Computed values

At the r²SCAN level, PdV4Se8 (space group F-43m) shows a volume of the unit cell of 1083 Å³ and a number of formula units Z of 4.

According to GGA-PBEsol, tetragonal Cu2In (space group I4/mmm, No. 139) has a unit cell volume of 87.09 Å³ and a number of formula units Z of 2.

According to r²SCAN, tetragonal PdGa5 (space group I4/mcm, No. 140) has a unit cell volume of 410.6 Å³ and a number of formula units Z of 4.

According to r²SCAN, tetragonal CuIn3Sb2Te2 (space group P-4m2, No. 115) has a unit cell volume of 262.2 Å³ and a number of atoms in the cell of 8.

According to r²SCAN, tetragonal Ba2CaAu4Ge3 (space group P-4m2, No. 115) has a unit cell volume (10 atoms) of 243.0 Å³.

At the MACE-MPA-0 (machine-learned potential) level, monoclinic Mg2Nb2O7 (space group C2/m, No. 12) shows a unit cell volume of 308.8 Å³ and a number of formula units Z of 2.

At the GGA-PBEsol level, orthorhombic TaCoSi (space group Pnma, No. 62) shows a unit cell volume of 155.3 Å³, a number of formula units Z of 4 and a volume per atom of 12.94 Å³.

According to mBEEF, hexagonal Hf5TiS6 (space group P-62m, No. 189) has a unit cell volume of 197.4 Å³, a number of formula units Z of 1 and a volume per atom of 16.45 Å³.

According to r²SCAN, monoclinic Sr3Si8P14 (space group P2_1/c, No. 14) has a cell volume V of 1082 Å³ and a number of formula units Z of 2.

According to HSEsol, tetragonal ordered Mg0.5Zn0.5Te (space group P-4m2, No. 115) has a volume of the unit cell (8 atoms) of 243.4 Å³.

At the MACE-MPA-0 (machine-learned potential) level, tetragonal Al2GeTe (space group I-42d, No. 122) shows a conventional cell volume (Z = 4) of 434.3 Å³.

At the rSCAN level, AlB2-type NbB2 (space group P6/mmm, No. 191) shows a volume of the conventional unit cell (3 atoms) of 27.96 Å³.